DFT results

r2SCAN meta-GGA run on ZrCuSi (I4/mmm) finished: volume of the unit cell (Z = 4) = 187.1 Å³, volume per atom = 15.59 Å³
WC run on β-Mg3As2 finished: volume of the unit cell = 105.4 Å³, number of formula units Z = 1
r2SCAN meta-GGA run on Sc3MgFe2 (P4/mmm) finished: volume of the unit cell = 115.6 Å³, number of formula units Z = 1
PET-MAD-S 1.6 (machine-learned potential) run on BaSiCl6 (Fm-3m) finished: volume of the unit cell = 1154 Å³, number of atoms in the cell = 32
DFT (PBEsol) run on SrAl2ZrO6 (I-42m) finished: volume of the unit cell (Z = 2) = 202.2 Å³
MACE-MPA-0 (machine-learned potential) run on Ti2Cu4Ni2B (I4/mmm) finished: volume of the unit cell (18 atoms) = 220.4 Å³
SevenNet-0 (machine-learned potential) run on MoCo3 (Pm-3m) finished: volume of the unit cell = 46.54 Å³, number of formula units Z = 1
r2SCAN meta-GGA run on BaCoPtP2 (I-4m2) finished: volume of the unit cell (Z = 2) = 196.7 Å³, volume per atom = 19.67 Å³
SevenNet-l3i5+D3(BJ) (machine-learned potential) run on KRbSrZn2Se4 (Cm) finished: volume of the unit cell = 507.7 Å³, number of atoms in the cell = 18
r2SCAN meta-GGA run on BaRh2P2 (I4/mmm) finished: volume of the unit cell (10 atoms) = 198.2 Å³
r2SCAN meta-GGA run on TaAl (Cmmm) finished: volume of the unit cell = 66.22 Å³, number of formula units Z = 2
MACE-MPA-0+D3(BJ) (machine-learned potential) run on InN finished: volume of the unit cell = 63.24 Å³, number of formula units Z = 2, volume per atom = 15.81 Å³
r2SCAN+U run on FrZnMnF6 (Imma) finished: volume of the unit cell = 572.4 Å³, number of formula units Z = 4
r2SCAN+rVV10 run on AgPtAsS2 (Cmc21) finished: volume of the unit cell = 382.8 Å³, number of atoms in the cell = 20
r2SCAN meta-GGA run on Sr3Ru4O12 (I4/mmm) finished: volume of the unit cell = 469.7 Å³, number of atoms in the cell = 38, volume per atom = 12.36 Å³
r2SCANh run on Hg2Cd3SSe4 (Imm2) finished: volume of the unit cell = 563.5 Å³, number of formula units Z = 2, volume per atom = 28.18 Å³
DFT (PBEsol) run on PdGa2 (I4/mcm) finished: volume of the unit cell (Z = 4) = 193.3 Å³, volume per atom = 16.11 Å³
DFT (PBEsol) run on Ag2Cu2Al (Imm2) finished: volume of the unit cell = 142.0 Å³, number of atoms in the cell = 10
r2SCAN+D3(BJ) run on In2AsSb (P4/nmm) finished: volume of the unit cell = 208.8 Å³, number of formula units Z = 2
r2SCAN meta-GGA run on La2Hg5Sn3 (Cmmm) finished: volume of the unit cell = 526.2 Å³, number of atoms in the cell = 20, volume per atom = 26.31 Å³
r2SCAN meta-GGA run on MgAc4HgGe2 (R-3m) finished: volume of the unit cell (hexagonal axes) = 757.4 Å³, number of formula units Z = 3
DFT (PBEsol) run on Mo finished: volume of the unit cell (2 atoms) = 30.64 Å³
AM05 run on MgScZnSn (F-43m) finished: volume of the unit cell = 319.0 Å³, number of atoms in the cell = 16
DFT (PBEsol) run on Pd2Si (P63/mmc) finished: volume of the unit cell (Z = 2) = 83.25 Å³, volume per atom = 13.87 Å³